First-principles data

- TbOsB4 (Pbam, orthorhombic): r2SCAN meta-GGA (remark: metallic, and in good metals electrons carry most of the heat) Pugh's ratio B/G 1.26, longitudinal wave speed cL 6.91 km/s, transverse sound velocity 4.29 km/s, average speed of sound 4.73 km/s, Debye temperature θD 649 K, minimum phonon thermal conductivity 1.8 W m-1 K-1
- Sc8FeGa2 (C2/m): r2SCAN meta-GGA (remark: metallic, and in good metals electrons carry most of the heat) Pugh's ratio B/G 2.03, longitudinal wave speed cL 5.24 km/s, transverse sound velocity 2.86 km/s, average speed of sound 3.19 km/s, Debye temperature θD 346 K, minimum phonon thermal conductivity 0.81 W m-1 K-1
- Rh3Cu (C2/m, monoclinic): r2SCAN meta-GGA (remark: metallic, and in good metals electrons carry most of the heat) Pugh's ratio B/G 2.08, longitudinal wave speed cL 5.91 km/s, transverse sound velocity 3.20 km/s, average speed of sound 3.57 km/s, Debye temperature θD 449 K, minimum phonon thermal conductivity 1.2 W m-1 K-1
- BaB2S4 (Cc): r2SCAN meta-GGA Pugh's ratio B/G 1.84, longitudinal wave speed cL 4.20 km/s, transverse sound velocity 2.36 km/s, average speed of sound 2.62 km/s, Debye temperature θD 280 K, minimum phonon thermal conductivity 0.64 W m-1 K-1
- HfMoCr4 (F-43m, cubic): r2SCAN meta-GGA (remark: metallic, and in good metals electrons carry most of the heat) Pugh's ratio B/G 3.29, longitudinal wave speed cL 5.86 km/s, transverse sound velocity 2.72 km/s, average speed of sound 3.07 km/s, Debye temperature θD 381 K, minimum phonon thermal conductivity 1.1 W m-1 K-1
- BaInSb (Pnma): r2SCAN+rVV10 (remark: metallic, and in good metals electrons carry most of the heat) Pugh's ratio B/G 1.77, longitudinal wave speed cL 3.16 km/s, transverse sound velocity 1.79 km/s, average speed of sound 1.99 km/s, Debye temperature θD 179 K, minimum phonon thermal conductivity 0.34 W m-1 K-1
- Ba5Bi3 (P63/mcm, hexagonal): r2SCAN+rVV10 Pugh's ratio B/G 1.66, longitudinal wave speed cL 2.79 km/s, transverse sound velocity 1.61 km/s, average speed of sound 1.79 km/s, Debye temperature θD 151 K, minimum phonon thermal conductivity 0.27 W m-1 K-1
- La2SiO4I2 (P-1, triclinic): r2SCAN+rVV10 Pugh's ratio B/G 2.23, longitudinal wave speed cL 3.03 km/s, transverse sound velocity 1.61 km/s, average speed of sound 1.80 km/s, Debye temperature θD 190 K, minimum phonon thermal conductivity 0.44 W m-1 K-1
- Ba2Ca3Si7 (P-62m): r2SCAN meta-GGA (remark: metallic, and in good metals electrons carry most of the heat) Pugh's ratio B/G 1.46, longitudinal wave speed cL 5.63 km/s, transverse sound velocity 3.37 km/s, average speed of sound 3.72 km/s, Debye temperature θD 381 K, minimum phonon thermal conductivity 0.81 W m-1 K-1
- Ce3Ni6Si2 (Im-3m, cubic): r2SCAN meta-GGA (remark: metallic, and in good metals electrons carry most of the heat) Pugh's ratio B/G 2.09, longitudinal wave speed cL 4.63 km/s, transverse sound velocity 2.50 km/s, average speed of sound 2.79 km/s, Debye temperature θD 334 K, minimum phonon thermal conductivity 0.87 W m-1 K-1
- Hf3Ni2Ru (P4/mmm, tetragonal): r2SCAN meta-GGA (remark: metallic, and in good metals electrons carry most of the heat) Pugh's ratio B/G 2.96, longitudinal wave speed cL 4.44 km/s, transverse sound velocity 2.14 km/s, average speed of sound 2.41 km/s, Debye temperature θD 283 K, minimum phonon thermal conductivity 0.76 W m-1 K-1
- Ti3NbGe2C2 (P3m1, trigonal): r2SCAN meta-GGA (remark: metallic, and in good metals electrons carry most of the heat) Pugh's ratio B/G 1.72, longitudinal wave speed cL 7.09 km/s, transverse sound velocity 4.06 km/s, average speed of sound 4.51 km/s, Debye temperature θD 564 K, minimum phonon thermal conductivity 1.5 W m-1 K-1